Simulation summary

HfNb$_3$ [Fm-3m] | r²SCAN | volume of the unit cell 301.8 Å³ | number of formula units Z 4 | volume per atom 18.86 Å³
epsilon1-Cu3Ge [Pmmn] | r²SCAN | volume of the unit cell 99.02 Å³ | number of atoms in the cell 8 | volume per atom 12.38 Å³
Re3Ni7 [C2/m] | revTPSS | volume of the unit cell 231.6 Å³ | number of atoms in the cell 20
Ba$_2$Sc$_3$GaO$_8$ [P3] | MACE-MPA-0+D3(BJ) (machine-learned potential) | volume of the unit cell (14 atoms) 251.3 Å³
S [Pm-3m] | PBE+D3(BJ) | volume of the unit cell 16.59 Å³ | number of atoms in the cell 1
KIrH$_4$ [P4/mmm] | r²SCAN | volume of the unit cell 64.44 Å³ | number of atoms in the cell 6
KLiCdS$_2$ [P2/m] | r2SCAN+rVV10 | volume of the unit cell (10 atoms) 228.2 Å³ | volume per atom 22.82 Å³
RbIF [I4/mmm] | HISS | volume of the unit cell 366.3 Å³ | number of formula units Z 4
La$_5$BiAs$_4$ [R-3m] | r2SCAN+rVV10 | volume of the unit cell (hexagonal axes, Z = 3) 921.0 Å³ | volume per atom 30.70 Å³
Fe3Se [Cmcm] | r2SCAN+rVV10 | volume of the unit cell (16 atoms) 221.9 Å³
AuBGeS4 [I-4] | PET-MAD-S 1.6 (machine-learned potential) | volume of the unit cell 277.5 Å³ | number of formula units Z 2 | volume per atom 19.82 Å³
Zr2AlN [C2/m] | PBEsol | volume of the unit cell 128.8 Å³ | number of atoms in the cell 8
SiSe$_2$ [I-42d] | revPBE | volume of the unit cell 348.3 Å³ | number of formula units Z 4 | volume per atom 29.02 Å³
BaAgInP2 [C2/m] | r²SCAN | volume of the unit cell 532.2 Å³ | number of atoms in the cell 20 | volume per atom 26.61 Å³
vacancy-ordered double perovskite Rb$_2$SnBr$_6$ | PBEsol | volume of the unit cell (36 atoms) 1200 Å³
NaNO$_3$ [Cc] | PBEsol | volume of the unit cell (Z = 4) 257.6 Å³
Sc$_5$Co$_4$Ge [P4/mmm] | HSE06 | volume of the unit cell (10 atoms) 169.6 Å³
TiPd2Sb [P4/mmm] | r²SCAN | volume of the unit cell (Z = 1) 66.61 Å³
Pt$_2$Pd [P-3m1] | PBEsol | volume of the unit cell (3 atoms) 44.76 Å³
In$_4$N$_2$PAs [I-4] | HSE06 | volume of the unit cell 325.8 Å³ | number of formula units Z 2
W2AlB2 [P4/mbm] | r2SCAN+rVV10 | volume of the unit cell 107.9 Å³ | number of formula units Z 2
Tl$_2$HfO$_3$ [Cmc2$_1$] | r²SCAN | volume of the unit cell (Z = 4) 455.5 Å³
Ag2Ir5 [I4/mmm] | r²SCAN | volume of the unit cell (14 atoms) 210.2 Å³
AgCuZn$_2$ [P4/mmm] | r²SCAN | volume of the unit cell 55.83 Å³ | number of atoms in the cell 4 | volume per atom 13.96 Å³